Simulation summary

crystal, space group, functional, cell volume V (12 atoms) [Å³], volume per atom [Å³]
CdF2, Pnma, PBEsol, 144.9, 12.08